{"compound": "YLa₄As₅", "space_group": "#87", "method": "hybrid DFT (HSE06)", "calculated band gap [eV]": 0.00}
{"compound": "Ga₂BaGeO₆", "space_group": "#148", "method": "DFT (r2SCAN)", "density ρ [g/cc]": 5.323, "⟨d_NN⟩ [angstrom]": 2.002, "cell length a [angstrom]": 5.059, "unit-cell parameter c [angstrom]": 18.80, "average Ga-site bond length (3 nearest neighbors) [angstrom]": 1.947}
{"compound": "HgAu₂SiSeTe₃", "space_group": "#1", "method": "DFT-PBEsol", "calculated band gap [eV]": 0.21}
{"compound": "PdPt2Pb2", "space_group": "R-3m", "method": "DFT (LDA)", "remark": "doubtful: it includes the strain energy of another functional's geometry", "E_f [eV per atom]": -0.11}
{"compound": "AlGaSeS", "space_group": "#156", "method": "PET-OMAD-S+D3(BJ) (machine-learned potential)", "Voigt–Reuss–Hill shear modulus [GPa]": 19.45, "Young's modulus (Voigt–Reuss–Hill average) [GPa]": 50.13, "elastic constant C11 [GPa]": 103.6, "elastic constant C12 [GPa]": 31.98, "elastic constant C13 [GPa]": 20.80, "elastic constant C33 [GPa]": 41.32}
{"compound": "KTaO3/KNbO3 on SrTiO3(001)", "method": "a dielectric-dependent hybrid with spin–orbit coupling", "valence band offset (KTaO₃ relative to KNbO₃) [eV]": -0.199, "calculated E_g(KTaO₃) [eV]": 3.854, "calculated E_g(KNbO₃) [eV]": 2.983}
{"compound": "In5AlP4As2", "space_group": "Pm", "system": "neutral As-on-P antisite (site 3 of 4), 24-atom cell, from the pure elements", "method": "SCAN", "remark": "doubtful: it includes the strain energy of another functional's geometry", "formation energy E_f [eV]": 0.06}
{"compound": "1T-Nb2CS2", "space_group": "P-3m1", "method": "DFT (r2SCAN)", "ħω_p [eV]": 3.8, "⟨v_F²⟩^(1/2) [×10⁶ m/s]": 0.57, "N_↑(E_F) + N_↓(E_F) [per eV per atom]": 0.29, "dimensionless electron–phonon coupling (EPC) strength λ": 0.88, "transport e-ph coupling strength (λ_tr)": 1.24, "phonon energy at 50% of the integrated transport EPC strength λ_tr [meV]": 15}
{"compound": "wurtzite AlAs", "space_group": "#186", "system": "substitutional N impurity at the As site", "method": "r²SCAN with HSE06 band edges", "charge-state transition level (−/0) referenced to the VBM [eV]": 2.35, "charge-state transition level (−/0) under the CBM [eV]": 0.05}
{"compound": "ZrU₂K₂Se₆", "space_group": "#12", "method": "r²SCAN+rVV10", "shortest Zr–Se bond length [angstrom]": 2.74, "shortest U–Se bond length [angstrom]": 2.91, "shortest K–Se bond length [angstrom]": 3.25}
{"compound": "Mn7Sb10O18Br8", "space_group": "P-1", "method": "r²SCAN+U+rVV10", "largest local spin moment inside an integration sphere [μB]": 4.21}
{"compound": "SnTi₃", "space_group": "#221", "system": "partner: sapphire(0001), face: (1 1 0)", "method": "a learned potential, on a structure that it relaxed and DFT didn't", "adhesion energy per unit area on α-Al2O3(0001) from a machine-learned interatomic potential (MLIP-optimized geometry, no DFT optimization) [J m-2]": 2.37, "MLIP wetting ratio on sapphire(0001) (MLIP-relaxed structure, no DFT relaxation)": 0.56}